First-principles data

formula & space group & method & result \\
\hline
Sn3PdBa & Fmm2 & DFT-r2SCAN & cell volume V (Z = 4) 546.9 Å³; volume per atom 27.34 Å³ \\
Ga3N2P & P3m1 & DFT-PBE & cell volume V (Z = 1) 89.40 Å³; volume per atom 14.90 Å³ \\
phosphorus (P) & P-3m1 & r²SCAN+rVV10 & unit cell volume 43.14 Å³; number of atoms in the cell 2 \\
Mg3Cd5Si4 & P-43m & DFT-PBEsol & cell volume V 252.7 Å³; number of formula units Z 1 \\
ZnMg3Na2K2P4 & Fmm2 & DFT-r2SCAN & cell volume 1089 Å³; number of atoms in the cell 48 \\
ZrFeF7 & C2/m & r²SCAN+U+rVV10 & cell volume (Z = 8) 900.7 Å³ \\
Mo6US8 & R-3 & DFT-PBEsol & cell volume V (hexagonal axes) 771.8 Å³; number of formula units Z 3 \\
Sn2SrAs2 & P-3m1 & DFT-r2SCAN & unit cell volume 149.7 Å³; number of atoms in the cell 5 \\